DFT results

Task: estimate the SCAN result for Ba2AuP [Fm-3m].
Answer: unit cell volume 485.9 Å³, number of atoms in the cell 16 and volume per atom 30.37 Å³

Q: What does r2SCAN meta-GGA give for Ca6AgIn2 [P42/mnm]?
A: The conventional cell volume is 566.1 Å³ and the number of atoms in the cell is 18.

Q: What does r2SCAN meta-GGA give for Sc₃Zr₃RuTe₂ [P-62m]?
A: The volume of the unit cell (9 atoms) is 198.3 Å³.

Task: estimate the DFT (PBEsol) result for InScO3 [Imma].
Answer: cell volume (Z = 4) 242.1 Å³

Task: estimate the r2SCANh result for CsRb₁₁(OCN)₁₂ [C2].
Answer: volume of the conventional unit cell 1765 Å³ and number of atoms in the cell 96

Q: What does PET-OMat-S (machine-learned potential) give for Pb₄Ir₂Pt₂C₃N [Fmmm]?
A: The conventional cell volume (48 atoms) is 940.7 Å³.

Task: estimate the DFT (PBEsol) result for LaPdSb [F-43m].
Answer: conventional cell volume (12 atoms) 307.0 Å³ and volume per atom 25.58 Å³

Q: What does r2SCAN meta-GGA give for ZnIn₃AsTe₄ [P1]?
A: The unit cell volume (Z = 2) is 594.9 Å³.

Q: What does DFT-LDA give for rock-salt LaP [Fm-3m]?
A: The volume of the unit cell is 209.4 Å³ and the number of atoms in the cell is 8.

Task: estimate the EAM (force field) result for PtAu [P-6m2] (remark: doubtful: it relaxed to a cell whose proportions differ from the given one's by over 8%).
Answer: conventional cell volume (Z = 1) 34.27 Å³

Q: What does DFT (PBEsol) give for TiNbN₂ [Pmm2]?
A: The volume of the unit cell is 40.37 Å³ and the number of atoms in the cell is 4.

Q: What does DFT (PBE) give for TiCrN2 [P4/mmm]?
A: The volume of the conventional unit cell (4 atoms) is 37.03 Å³.

Q: What does PET-MAD-S 1.6 (machine-learned potential) give for NbMoN₂ [P-6m2]?
A: The unit cell volume is 41.47 Å³ and the number of formula units Z is 1.

Q: What does r2SCAN meta-GGA give for ZrTiCoSi₂ [I-4m2]?
A: The unit cell volume is 153.7 Å³ and the number of formula units Z is 2.

Task: estimate the DFT (PBEsol) result for MoRu [P-6m2].
Answer: cell volume V (Z = 1) 28.57 Å³

Task: estimate the vdW-DF-cx result for Y4PdAu2Zn [R-3m].
Answer: cell volume V (hexagonal axes, Z = 3) 519.9 Å³ and volume per atom 21.66 Å³